First-principles data

At the PBE level, rhombohedral ordered InP0.5Sb0.5 [R3m] shows a unit cell volume (hexagonal axes) of 375.7 Å³ and a number of atoms in the cell of 12.
At the SevenNet-l3i5 (machine-learned potential) level, trigonal Ba3HfTiSnO9 [P3m1] shows a unit cell volume of 212.8 Å³ and a number of atoms in the cell of 15.
At the PBEsol level, CsMnCoCl6 [P312] shows a unit cell volume of 254.1 Å³ and a number of atoms in the cell of 9.
According to PBEsol, orthorhombic Cd3ZnS4 [Cmmm] has a unit cell volume of 301.9 Å³, a number of formula units Z of 2 and a volume per atom of 18.87 Å³.
According to HSE06+D3, TiSeS [P3m1] has a unit cell volume of 57.21 Å³ and a number of formula units Z of 1.
At the PBE level, perovskite caesium cadmium fluoride shows a unit cell volume of 94.45 Å³ and a number of atoms in the cell of 5.
At the r2SCAN level, Gd2Th2UO10 [Immm] shows a unit cell volume of 408.3 Å³ and a number of atoms in the cell of 30.
At the HSE06 level, monoclinic ordered Cs0.75Rb0.25Br2 [Cm] shows a unit cell volume of 1128 Å³ and a number of atoms in the cell of 24.
At the r2SCAN+rVV10 level, monoclinic Na2Si3O7·H2O [P2_1/c] shows a unit cell volume of 721.2 Å³ and a number of formula units Z of 4.
According to PBE, monoclinic Cd4Sb6ICl [C2] has a unit cell volume of 829.7 Å³, a number of formula units Z of 2 and a volume per atom of 34.57 Å³.
At the r2SCAN level, trigonal Ba2OsC2 [P-3m1] shows a unit cell volume (Z = 2) of 239.8 Å³.
At the r2SCAN level, zinc-blende aluminum monophosphide [F-43m] shows a unit cell volume (8 atoms) of 163.9 Å³.